DFT results

Within PET-MAD, on structures that it relaxed and DFT didn't, Zr$_2$TiRh$_3$ (001) (Immm, #71) (remark: on (001), with the saddle 0.45 eV below the gas) is found to have a MLIP activation barrier E$_a$ for CO dissociation from the gas phase at MLIP-optimized geometries of 0.00 eV.